Compound, Space group, Method, Theoretical bandgap energy [eV]
monoclinic TlHgO, No. 12, r2SCAN+rVV10, 0.71